DFT results

[r2SCAN shifted to the HSE06 gap] RbLa(CO3)2 (No. 15): long-wavelength limit of the optical refractive index n∞ = 1.64, ion-clamped dielectric constant = 2.69, optical constant n at 589 nm = 1.66, long-wavelength birefringence = 0.116, birefringence (λ = 589 nm) = 0.121, constringence = 56
[r2SCAN shifted to the HSE06 gap] KAlSi3O8 (P-1): long-wavelength limit of the optical refractive index n∞ = 1.51, ion-clamped dielectric constant = 2.27, optical constant n at 589 nm = 1.52, long-wavelength birefringence = 0.006, birefringence (λ = 589 nm) = 0.006, constringence = 84 [experimental value: refractive index = 1.522 (microcline, at 589 nm), size of the birefringence = 0.008 (amazonite (feldspar), at 589 nm)]
[r2SCAN+U+rVV10 shifted to the HSE06 gap] KTiI3 (No. 1): long-wavelength limit of the optical refractive index n∞ = 1.96, ion-clamped dielectric constant = 3.86, optical constant n at 589 nm = 2.04, long-wavelength birefringence = 0.058, birefringence (λ = 589 nm) = 0.089, direct absorption onset at α = 1 μm⁻¹ = 2.70 eV
[r2SCAN+rVV10 shifted to the HSE06 gap] GdInI (No. 164): long-wavelength limit of the optical refractive index n∞ = 3.82, ion-clamped dielectric constant = 14.6, optical constant n at 589 nm = 2.69, long-wavelength birefringence = 0.738, birefringence (λ = 589 nm) = 1.182, direct absorption onset at α = 1 μm⁻¹ = 0.48 eV
[r2SCAN shifted to the HSE06 gap] Ag2Zr(SeO3)2F2 (Cmce): long-wavelength limit of the optical refractive index n∞ = 1.92, ion-clamped dielectric constant = 3.69, optical constant n at 589 nm = 1.96, long-wavelength birefringence = 0.060, birefringence (λ = 589 nm) = 0.063, constringence = 33
[r2SCAN shifted to the HSE06 gap] NaY2BiO6 (No. 146): long-wavelength limit of the optical refractive index n∞ = 1.96, ion-clamped dielectric constant = 3.85, optical constant n at 589 nm = 2.03, long-wavelength birefringence = 0.036, birefringence (λ = 589 nm) = 0.038, constringence = 19
[r2SCAN shifted to the HSE06 gap] filled skutterudite ThOs4P12: long-wavelength limit of the optical refractive index n∞ = 4.01, ion-clamped dielectric constant = 16.1, optical constant n at 589 nm = 5.14, direct absorption onset at α = 1 μm⁻¹ = 1.73 eV, calculated blueshift of the absorption onset from the bandgap = 1.02 eV, direct absorption onset at α = 10 μm⁻¹ = 2.10 eV
[r2SCAN shifted to the HSE06 gap] K3(CO3)F (No. 167): long-wavelength limit of the optical refractive index n∞ = 1.50, ion-clamped dielectric constant = 2.25, optical constant n at 589 nm = 1.51, long-wavelength birefringence = 0.082, birefringence (λ = 589 nm) = 0.087, constringence = 73
[r2SCAN shifted to the HSE06 gap with spin–orbit coupling] BiInBr6 (No. 5): long-wavelength limit of the optical refractive index n∞ = 2.18, ion-clamped dielectric constant = 4.75, optical constant n at 589 nm = 2.32, long-wavelength birefringence = 0.061, birefringence (λ = 589 nm) = 0.077, constringence = 9.6
[r2SCAN shifted to the HSE06 gap] CeYCu2O2Te2 (P4mm): long-wavelength limit of the optical refractive index n∞ = 2.61, ion-clamped dielectric constant = 6.80, optical constant n at 589 nm = 2.77, long-wavelength birefringence = 0.053, birefringence (λ = 589 nm) = 0.086, direct absorption onset at α = 1 μm⁻¹ = 2.66 eV
[r2SCAN shifted to the HSE06 gap] NASICON-type NaHf2(AsO4)3: long-wavelength limit of the optical refractive index n∞ = 1.68, ion-clamped dielectric constant = 2.82, optical constant n at 589 nm = 1.70, long-wavelength birefringence = 0.007, birefringence (λ = 589 nm) = 0.007, constringence = 51
[r2SCAN+rVV10 shifted to the HSE06 gap] Na6SrBr8 (Fm-3m): long-wavelength limit of the optical refractive index n∞ = 1.70, ion-clamped dielectric constant = 2.89, optical constant n at 589 nm = 1.73, constringence = 36, direct absorption onset at α = 1 μm⁻¹ = 5.51 eV, calculated blueshift of the absorption onset from the bandgap = 0.01 eV
[r2SCAN+rVV10 shifted to the HSE06 gap] C7H8N2OS2 (No. 2): long-wavelength limit of the optical refractive index n∞ = 2.03, ion-clamped dielectric constant = 4.14, optical constant n at 589 nm = 2.26, long-wavelength birefringence = 0.898, birefringence (λ = 589 nm) = 1.340, direct absorption onset at α = 1 μm⁻¹ = 2.91 eV
[r2SCAN shifted to the HSE06 gap] Li6BiP (R-3m): long-wavelength limit of the optical refractive index n∞ = 2.93, ion-clamped dielectric constant = 8.60, optical constant n at 589 nm = 3.37, long-wavelength birefringence = 0.013, birefringence (λ = 589 nm) = 0.018, direct absorption onset at α = 1 μm⁻¹ = 2.50 eV
[r2SCAN+rVV10 shifted to the HSE06 gap] Ga2TeSeS (Cc): long-wavelength limit of the optical refractive index n∞ = 2.63, ion-clamped dielectric constant = 6.92, optical constant n at 589 nm = 2.87, long-wavelength birefringence = 0.102, birefringence (λ = 589 nm) = 0.100, direct absorption onset at α = 1 μm⁻¹ = 2.41 eV
[r2SCAN shifted to the HSE06 gap] Na2NbOF5 (No. 8): long-wavelength limit of the optical refractive index n∞ = 1.55, ion-clamped dielectric constant = 2.39, optical constant n at 589 nm = 1.56, long-wavelength birefringence = 0.159, birefringence (λ = 589 nm) = 0.171, constringence = 50
[r2SCAN+rVV10 shifted to the HSE06 gap] Mo3Te2Se4 (P-6m2): long-wavelength limit of the optical refractive index n∞ = 3.72, ion-clamped dielectric constant = 13.8, optical constant n at 589 nm = 4.22, long-wavelength birefringence = 0.832, birefringence (λ = 589 nm) = 0.860, direct absorption onset at α = 1 μm⁻¹ = 1.50 eV
[r2SCAN shifted to the HSE06 gap] SrSi(PO4)2 (No. 12): long-wavelength limit of the optical refractive index n∞ = 1.63, ion-clamped dielectric constant = 2.65, optical constant n at 589 nm = 1.64, long-wavelength birefringence = 0.028, birefringence (λ = 589 nm) = 0.029, constringence = 90
[r2SCAN shifted to the HSE06 gap] CsTlSO4 (No. 63): long-wavelength limit of the optical refractive index n∞ = 1.73, ion-clamped dielectric constant = 2.98, optical constant n at 589 nm = 1.75, long-wavelength birefringence = 0.015, birefringence (λ = 589 nm) = 0.016, constringence = 38
[r2SCAN+rVV10 shifted to the HSE06 gap] C2H8ONI (No. 2): long-wavelength limit of the optical refractive index n∞ = 1.73, ion-clamped dielectric constant = 2.99, optical constant n at 589 nm = 1.76, long-wavelength birefringence = 0.052, birefringence (λ = 589 nm) = 0.057, constringence = 34
[r2SCAN+rVV10 shifted to the HSE06 gap] 4H-PbI2: long-wavelength limit of the optical refractive index n∞ = 2.46, ion-clamped dielectric constant = 6.04, optical constant n at 589 nm = 2.65, long-wavelength birefringence = 0.039, birefringence (λ = 589 nm) = 0.056, constringence = 9.8 [experimental value: PbI2 (2H, P-3m1): electronic permittivity = 5.9 (along c); PbI2 (P-3m1): refractive index = 2.7]
[r2SCAN+rVV10 shifted to the HSE06 gap] As2S5 (No. 43): long-wavelength limit of the optical refractive index n∞ = 2.40, ion-clamped dielectric constant = 5.77, optical constant n at 589 nm = 2.57, long-wavelength birefringence = 0.360, birefringence (λ = 589 nm) = 0.456, constringence = 11 [experimental value: As2S5 (amorphous): refractive index = 2.2 (at 633 nm)]
[r2SCAN+rVV10 shifted to the HSE06 gap] K3GdAs2S8 (C2/c): long-wavelength limit of the optical refractive index n∞ = 2.12, ion-clamped dielectric constant = 4.49, optical constant n at 589 nm = 2.22, long-wavelength birefringence = 0.102, birefringence (λ = 589 nm) = 0.135, constringence = 15
[r2SCAN shifted to the HSE06 gap] Sr3Ce2PuN6 (No. 12): long-wavelength limit of the optical refractive index n∞ = 2.83, ion-clamped dielectric constant = 8.03, optical constant n at 589 nm = 3.24, long-wavelength birefringence = 0.384, birefringence (λ = 589 nm) = 0.784, direct absorption onset at α = 1 μm⁻¹ = 1.47 eV